orthorhombic Ho1 Ni1 O3 (Pnma) by r2SCAN+U (remark: 4f levels left out) → total magnetic moment μ_tot excluding 4f electrons 1 μB per formula unit, magnetisation excluding the 4f contribution 0.22 T, percentage spin polarisation at EF without 4f moments 100
orthorhombic B5 Cu1 O10 Tm1 (Ibam) by r2SCAN+U → total magnetic moment μ_tot excluding 4f electrons 1 μB per formula unit, magnetisation excluding the 4f contribution 0.071 T
orthorhombic Co3 Ga1 Tb3 (Cmcm) by r2SCAN meta-GGA → total magnetic moment μ_tot excluding 4f electrons 2.95 μB per formula unit, magnetisation excluding the 4f contribution 0.26 T, percentage spin polarisation at EF without 4f moments -6
Sm2Co5B2 (Cmcm) by r2SCAN meta-GGA → total magnetic moment μ_tot excluding 4f electrons 1.61 μB per formula unit, magnetisation excluding the 4f contribution 0.16 T, percentage spin polarisation at EF without 4f moments -13